DFT results

[PBE] orthorhombic HfO3Yb (Pnma, No. 62): conventional cell volume (Z = 4) = 260.8 Å³, volume per atom = 13.04 Å³
[MS-B86bl] cubic perovskite rubidium trifluorocadmate: conventional cell volume = 92.59 Å³, number of atoms in the cell = 5
[r2SCAN] monoclinic rubidium niobate (C2/m, No. 12): conventional cell volume = 666.4 Å³, number of atoms in the cell = 40
[PBEsol] ZrSiN2O (Cc): conventional cell volume (Z = 4) = 306.9 Å³, volume per atom = 15.34 Å³
[EAM (force field)] monoclinic FeNi2 (P2/m, No. 10): conventional cell volume = 62.70 Å³, number of formula units Z = 2
[PBEsol] triclinic CuF8Na4Pd (P-1, No. 2): conventional cell volume = 179.2 Å³, number of atoms in the cell = 14
[PET-MAD-S 1.6 (machine-learned potential)] PdNiInSn (P4mm): conventional cell volume = 70.46 Å³, number of formula units Z = 1, volume per atom = 17.61 Å³
[BEEF-vdW] tetragonal Al6CoPd4Ru (I4/mmm, No. 139): conventional cell volume = 337.0 Å³, number of atoms in the cell = 24
[BEEF-vdW] orthorhombic elemental sulfur (C222_1, No. 20): conventional cell volume = 246.7 Å³, number of atoms in the cell = 8
[PBEsol] BaTiSe3 (P63/mmc): conventional cell volume = 246.8 Å³, number of atoms in the cell = 10
[r2SCAN] monoclinic Cu2InTe4Y (P2/m, No. 10): conventional cell volume = 225.3 Å³, number of atoms in the cell = 8
[MACE-MPA-0 (machine-learned potential)] tetragonal Bi3O2Sr7 (I4/mmm, No. 139): conventional cell volume = 742.5 Å³, number of atoms in the cell = 24, volume per atom = 30.94 Å³
[HSE06] PtAg (Pmmn) (remark: doubtful): conventional cell volume = 64.85 Å³, number of formula units Z = 2, volume per atom = 16.21 Å³
[PBEsol] triclinic Al4NiTi (P-1, No. 2): conventional cell volume = 360.6 Å³, number of atoms in the cell = 24, volume per atom = 15.02 Å³
[SevenNet-0 (machine-learned potential)] Hf2VRu3Si3 (Amm2): conventional cell volume = 271.5 Å³, number of formula units Z = 2
[revPBE+D3] tetragonal platinous sulfide: conventional cell volume = 72.52 Å³, number of atoms in the cell = 4
[MACE-MPA-0 (machine-learned potential)] rhombohedral IMgNZn (R3m, No. 160): conventional cell volume (hexagonal axes, Z = 3) = 209.4 Å³
[r2SCAN] cubic CuGaTi6 (Pm-3, No. 200): conventional cell volume = 125.8 Å³, number of atoms in the cell = 8
[PBEsol] Hf2ZrCN2 (I4/mmm): conventional cell volume = 142.1 Å³, number of atoms in the cell = 12
[PBEsol] orthorhombic TaTiW (Imma, No. 74): conventional cell volume = 199.7 Å³, number of formula units Z = 4
[r2SCAN+rVV10] monoclinic I6SrTh (C2/c, No. 15): conventional cell volume (32 atoms) = 1512 Å³
[OFR2] VAl (Cmmm): conventional cell volume = 55.49 Å³, number of atoms in the cell = 4, volume per atom = 13.87 Å³
[r2SCAN] orthorhombic As4Mo2TaW (Pmm2, No. 25): conventional cell volume = 263.3 Å³, number of atoms in the cell = 16
[PBE] trigonal ordered W0.5Mo0.5N (P3m1, No. 156): conventional cell volume (8 atoms) = 81.68 Å³, volume per atom = 10.21 Å³
[LDA] tetrataenite (FeNi): conventional cell volume (2 atoms) = 20.67 Å³, volume per atom = 10.33 Å³
[r2SCAN+rVV10] cubic Ge3Y4 (I-43d, No. 220): conventional cell volume (28 atoms) = 685.2 Å³
[PBE+D3(BJ)] GaAlO3 (R3m): conventional cell volume (hexagonal axes) = 155.7 Å³, number of formula units Z = 3, volume per atom = 10.38 Å³
[r2SCAN] cubic ordered Th3In0.5Al0.5 (Fm-3m, No. 225): conventional cell volume = 948.8 Å³, number of atoms in the cell = 32
[r2SCAN] tetragonal BaGeMg2Si (I4mm, No. 107): conventional cell volume = 242.6 Å³, number of formula units Z = 2
[optPBE-vdW] tetragonal CuPtSn2Sr (I-4m2, No. 119): conventional cell volume = 241.9 Å³, number of atoms in the cell = 10, volume per atom = 24.19 Å³
[r2SCAN] BaNiTiSeS2 (Cmcm): conventional cell volume (Z = 4) = 496.8 Å³
[r2SCAN] orthorhombic AlIrY (Pnma, No. 62): conventional cell volume (Z = 4) = 229.1 Å³, volume per atom = 19.09 Å³